Sc3Pd2Zn3 [P-62m] by DFT-r2SCAN → unit cell volume (8 atoms) 143.8 Å³
NaCaNi [P-3m1] by DFT-r2SCAN → unit cell volume 179.0 Å³, number of atoms in the cell 6, volume per atom 29.83 Å³
rhombohedral zinc thioindate [R3m] by PBE+D3 → unit cell volume (hexagonal axes, Z = 3) 487.7 Å³
wurtzite SiGe [P6_3mc] by DFT-PBE → unit cell volume 87.68 Å³, number of formula units Z 2
NiSn2 [Fm-3m] by DFT-PBEsol → unit cell volume (12 atoms) 237.7 Å³, volume per atom 19.81 Å³
r-boron nitride [R3m] by r2SCAN+rVV10 → unit cell volume (hexagonal axes) 52.48 Å³, number of atoms in the cell 6, volume per atom 8.747 Å³
Cu2MgTiO4 [P2/m] by r2SCAN+U → unit cell volume (8 atoms) 90.56 Å³
Ir7Sn6 [P-62m] by DFT-PBE → unit cell volume (13 atoms) 253.6 Å³